Computed values

Ge₆La₃Pt₄ (P2₁/m) by r²SCAN -> energy above hull 0.0 meV/atom, cohesive energy 5.47 eV/atom, states at Fermi level 0.37 per eV per atom, unenhanced Sommerfeld coefficient 11.3 mJ/(mol K²), density 10.26 g/cm³, formation energy with spin-orbit coupling -1.015 eV/atom
Ni₂RuTi₃ (P4/mmm) by r²SCAN -> energy above hull 58 meV/atom, cohesive energy 5.43 eV/atom, states at Fermi level 0.84 per eV per atom, unenhanced Sommerfeld coefficient 11.82 mJ/(mol K²), density 7.29 g/cm³
BeHf (Cmcm) by r²SCAN -> energy above hull 45 meV/atom, cohesive energy 5.19 eV/atom, states at Fermi level 0.84 per eV per atom, unenhanced Sommerfeld coefficient 3.98 mJ/(mol K²), density 10.04 g/cm³, formation energy with spin-orbit coupling -0.110 eV/atom
N₂ScSn₂Ti₃ (P3m1) by r²SCAN -> energy above hull 36 meV/atom, cohesive energy 5.49 eV/atom, states at Fermi level 0.58 per eV per atom, unenhanced Sommerfeld coefficient 10.88 mJ/(mol K²), density 6.28 g/cm³, formation energy with spin-orbit coupling -1.214 eV/atom
Ag₂Y₃Zn₂ (C2/m) by r²SCAN -> energy above hull 81 meV/atom, cohesive energy 3.30 eV/atom, states at Fermi level 0.56 per eV per atom, unenhanced Sommerfeld coefficient 9.24 mJ/(mol K²), density 6.53 g/cm³
CuTi₂Zn₆ (Cmmm) by r²SCAN -> energy above hull 99 meV/atom, cohesive energy 2.59 eV/atom, states at Fermi level 0.48 per eV per atom, unenhanced Sommerfeld coefficient 10.26 mJ/(mol K²), density 6.97 g/cm³
Co₂IrV₂ (P4/mbm) by r²SCAN -> energy above hull 162 meV/atom, cohesive energy 5.37 eV/atom, states at Fermi level 0.76 per eV per atom, unenhanced Sommerfeld coefficient 9.00 mJ/(mol K²), density 11.32 g/cm³, formation energy with spin-orbit coupling -0.188 eV/atom
Ag₃BaIn₄ (P4/mmm) by r²SCAN -> energy above hull 62 meV/atom, cohesive energy 2.79 eV/atom, states at Fermi level 0.44 per eV per atom, unenhanced Sommerfeld coefficient 8.24 mJ/(mol K²), density 7.41 g/cm³
CuRh₅Zn₆ (Immm) by r²SCAN -> energy above hull 0.0 meV/atom, cohesive energy 3.75 eV/atom, states at Fermi level 0.39 per eV per atom, unenhanced Sommerfeld coefficient 10.9 mJ/(mol K²), density 10.19 g/cm³
Sc2Mg3Al3 (P-6m2) by r²SCAN -> energy above hull 105 meV/atom, cohesive energy 3.21 eV/atom, states at Fermi level 0.57 per eV per atom, unenhanced Sommerfeld coefficient 10.72 mJ/(mol K²), density 2.60 g/cm³
Fe₂Pd₅Pt₄ (P2/m) by r²SCAN -> energy above hull 86 meV/atom, cohesive energy 4.89 eV/atom, states at Fermi level 0.88 per eV per atom, unenhanced Sommerfeld coefficient 22.9 mJ/(mol K²), density 14.39 g/cm³, formation energy with spin-orbit coupling -0.105 eV/atom
Cl₁₂Cs₃Pb₄ (Im3̄) by r2SCAN+rVV10 -> energy above hull 63 meV/atom, cohesive energy 3.26 eV/atom, states at Fermi level 0.17 per eV per atom, unenhanced Sommerfeld coefficient 7.8 mJ/(mol K²), density 4.04 g/cm³, formation energy with spin-orbit coupling -1.597 eV/atom
Pd2AgBi (P4/mmm) by r²SCAN -> energy above hull 71 meV/atom, cohesive energy 3.47 eV/atom, states at Fermi level 0.33 per eV per atom, unenhanced Sommerfeld coefficient 3.12 mJ/(mol K²), density 11.97 g/cm³, formation energy with spin-orbit coupling -0.089 eV/atom
CoCuP (P4/nmm) by r²SCAN -> energy above hull 76 meV/atom, cohesive energy 4.26 eV/atom, states at Fermi level 0.63 per eV per atom, unenhanced Sommerfeld coefficient 4.47 mJ/(mol K²), density 7.20 g/cm³
Ba₂Ir₇O₁₈ (P1̄) by r²SCAN -> energy above hull 0.0 meV/atom, cohesive energy 5.17 eV/atom, states at Fermi level 0.35 per eV per atom, unenhanced Sommerfeld coefficient 22.1 mJ/(mol K²), density 9.67 g/cm³, formation energy with spin-orbit coupling -1.306 eV/atom
F₁₁Hf₂Sr (Ibam) by r²SCAN -> energy above hull 94 meV/atom, cohesive energy 5.48 eV/atom, states at Fermi level 0.77 per eV per atom, unenhanced Sommerfeld coefficient 25.3 mJ/(mol K²), density 4.81 g/cm³, formation energy with spin-orbit coupling -3.753 eV/atom
CoHfIn (Cmcm) by r²SCAN -> energy above hull 69 meV/atom, cohesive energy 4.76 eV/atom, states at Fermi level 0.38 per eV per atom, unenhanced Sommerfeld coefficient 2.67 mJ/(mol K²), density 10.67 g/cm³, formation energy with spin-orbit coupling -0.270 eV/atom
AlTi₂Zn (P4/mmm) by r²SCAN -> energy above hull 1 meV/atom, cohesive energy 3.96 eV/atom, states at Fermi level 0.45 per eV per atom, unenhanced Sommerfeld coefficient 4.24 mJ/(mol K²), density 4.94 g/cm³
La2NiAu3Ga4 (P-4m2) by r²SCAN -> energy above hull 39 meV/atom, cohesive energy 4.11 eV/atom, states at Fermi level 0.55 per eV per atom, unenhanced Sommerfeld coefficient 12.9 mJ/(mol K²), density 9.98 g/cm³, formation energy with spin-orbit coupling -0.717 eV/atom
Ag₂Sc₃Y (Pmc2₁) by r²SCAN -> energy above hull 14 meV/atom, cohesive energy 3.85 eV/atom, states at Fermi level 0.71 per eV per atom, unenhanced Sommerfeld coefficient 10.08 mJ/(mol K²), density 5.25 g/cm³
GeIr₂Si (P2₁/m) by r²SCAN -> energy above hull 18 meV/atom, cohesive energy 6.23 eV/atom, states at Fermi level 0.51 per eV per atom, unenhanced Sommerfeld coefficient 4.80 mJ/(mol K²), density 13.5 g/cm³, formation energy with spin-orbit coupling -0.511 eV/atom
K3CePa3Se8 (R-3m) by r2SCAN+rVV10 -> energy above hull 63 meV/atom, cohesive energy 4.96 eV/atom, states at Fermi level 0.47 per eV per atom, unenhanced Sommerfeld coefficient 16.5 mJ/(mol K²), density 5.57 g/cm³, formation energy with spin-orbit coupling -1.665 eV/atom
Ge₃Li₂Lu₃ (Cmcm) by r²SCAN -> energy above hull 90 meV/atom, cohesive energy 4.18 eV/atom, states at Fermi level 0.24 per eV per atom, unenhanced Sommerfeld coefficient 4.56 mJ/(mol K²), density 8.01 g/cm³
CrRu₅Sc₆ (Cmmm) by r²SCAN -> energy above hull 16 meV/atom, cohesive energy 5.43 eV/atom, states at Fermi level 0.51 per eV per atom, unenhanced Sommerfeld coefficient 14.4 mJ/(mol K²), density 6.86 g/cm³
Ni5PdAl6 (Cmmm) by r²SCAN -> energy above hull 23 meV/atom, cohesive energy 4.77 eV/atom, states at Fermi level 0.38 per eV per atom, unenhanced Sommerfeld coefficient 10.7 mJ/(mol K²), density 6.38 g/cm³
CaNi₂P₄ (I4/mmm) by r²SCAN -> energy above hull 40 meV/atom, cohesive energy 4.25 eV/atom, states at Fermi level 0.25 per eV per atom, unenhanced Sommerfeld coefficient 4.13 mJ/(mol K²), density 4.09 g/cm³
alpha-MoB2 (P6/mmm) by r²SCAN -> energy above hull 178 meV/atom, cohesive energy 6.28 eV/atom, states at Fermi level 0.49 per eV per atom, unenhanced Sommerfeld coefficient 3.45 mJ/(mol K²), density 7.45 g/cm³; vs expt.: cohesive energy = 6.55 eV per atom (hexagonal, atomization energy from thermochemical data at 298 K), density = 7.8 g/cm³ (hexagonal); MoB2 (phase not stated): Sommerfeld coefficient = 3.39 mJ/(mol K²)
TiCr3Ni12 (P4/mmm) by r²SCAN -> energy above hull 26 meV/atom, cohesive energy 4.53 eV/atom, states at Fermi level 0.83 per eV per atom, unenhanced Sommerfeld coefficient 31.4 mJ/(mol K²), density 8.50 g/cm³
BrHPaSe (R3m) by r2SCAN+rVV10 -> energy above hull 4 meV/atom, cohesive energy 4.68 eV/atom, states at Fermi level 0.44 per eV per atom, unenhanced Sommerfeld coefficient 4.16 mJ/(mol K²), density 7.15 g/cm³, formation energy with spin-orbit coupling -1.334 eV/atom
Al₃Pd₂Ru (P4/mmm) by r²SCAN -> energy above hull 28 meV/atom, cohesive energy 5.09 eV/atom, states at Fermi level 0.26 per eV per atom, unenhanced Sommerfeld coefficient 3.66 mJ/(mol K²), density 7.91 g/cm³
La₂Pt (C2/m) by r²SCAN -> energy above hull 42 meV/atom, cohesive energy 5.39 eV/atom, states at Fermi level 0.86 per eV per atom, unenhanced Sommerfeld coefficient 6.09 mJ/(mol K²), density 8.49 g/cm³, formation energy with spin-orbit coupling -0.857 eV/atom
Ta3Al2C (P4132) by r²SCAN -> energy above hull 0.0 meV/atom, cohesive energy 6.97 eV/atom, states at Fermi level 0.28 per eV per atom, unenhanced Sommerfeld coefficient 3.96 mJ/(mol K²), density 11.5 g/cm³, formation energy with spin-orbit coupling -0.536 eV/atom